DFT results

r²SCAN with HSE06's shift run on amorphous Si0.74Zr0.18B0.08O1.96 (remark: a learned potential made the glass) finished: computed Tauc gap = 6.062 eV, refractive index at 633 nm = 1.565
r²SCAN with HSE06's shift run on amorphous Si0.82P0.18Ox (remark: a learned potential made the glass) finished: computed Tauc gap = 7.848 eV, refractive index at 633 nm = 1.483
r²SCAN with HSE06's shift run on amorphous Si0.61Al0.3Ge0.09O1.85 (remark: a learned potential made the glass) finished: computed Tauc gap = 5.687 eV, refractive index at 633 nm = 1.535
r²SCAN with HSE06's shift run on amorphous hafnium zirconium oxynitride (Hf0.58Zr0.42O1.106N0.596) (remark: a learned potential made the glass) finished: computed Tauc gap = 3.320 eV, refractive index at 633 nm = 2.425
r²SCAN with HSE06's shift run on amorphous Hf58Si30Sr12 oxynitride with 43% N (remark: a learned potential made the glass) finished: computed Tauc gap = 3.64 eV, refractive index at 633 nm = 2.176
r²SCAN with HSE06's shift run on amorphous Y0.47Hf0.32Sc0.21O1.66 (remark: a learned potential made the glass) finished: computed Tauc gap = 5.447 eV, refractive index at 633 nm = 2.047
r²SCAN with HSE06's shift run on amorphous Si0.52Al0.25B0.23O1.76 (remark: a learned potential made the glass) finished: computed Tauc gap = 6.927 eV, refractive index at 633 nm = 1.500
r²SCAN with HSE06's shift run on amorphous hafnium aluminum oxynitride (Hf0.8Al0.2O0.76N0.76) (remark: a learned potential made the glass) finished: computed Tauc gap = 3.44 eV, refractive index at 633 nm = 2.391